Calculated properties

Within rVV10, SiS (silicon monosulfide) (space group Cmc2_1, No. 36) is found to have a cell volume of 179.4 Å³ and a number of formula units Z of 4. Within r²SCAN, CsAlO2 (cesium aluminate) (space group Cmce, No. 64) is found to have a cell volume (32 atoms) of 593.9 Å³. Within HSE06, CaP2GeO6 (space group R-3) (remark: doubtful: the cell's symmetry or starting geometry may have kept it from a lower structure) is found to have a cell volume (hexagonal axes) of 418.7 Å³, a number of formula units Z of 3 and a volume per atom of 13.96 Å³. In2BiSbS2 (space group Cm, No. 8) was studied in HSE06+D3(BJ), where its cell volume equals 327.1 Å³, its number of atoms in the cell equals 12 and its volume per atom equals 27.26 Å³.